Computed values

- Ru2CoSi (space group F-43m): optPBE-vdW (remark: another spin order may be lower) magnetic moment per formula unit 2.51 μB
- LiLa4MnO8 (space group Cmmm): PBE+U magnetic moment per formula unit 0.00 μB
- Mn5ON4 (space group Immm): r²SCAN magnetic moment per formula unit 0.00 μB
- Ti3CrSe8 (space group P-3m1): HSE (remark: another spin order may be lower) magnetic moment per formula unit 2.56 μB
- OsOCl3 (space group P4_2/mnm): r²SCAN+rVV10 magnetic moment per formula unit 0.00 μB
- Pt5SbSe3 (space group P21): r²SCAN magnetic moment per formula unit 0.00 μB
- LiVCo2 (space group Fm-3m): GGA-PBE magnetic moment per formula unit 0.00 μB
- Ba2YGaO5 (space group Imma): r²SCAN magnetic moment per formula unit 0.00 μB
- CuSeO4 (space group Cmcm): PBE+U (remark: other calculations of this phase find no net moment) magnetic moment per formula unit 1.00 μB
- CaMo3O6 (space group Cm): r²SCAN magnetic moment per formula unit 0.00 μB
- Rb2Mn3HfF12 (space group R-3m): PBE+U (remark: another spin order may be lower) magnetic moment per formula unit 5.00 μB
- YCo3 (space group Pmmn): r²SCAN magnetic moment per formula unit 0.00 μB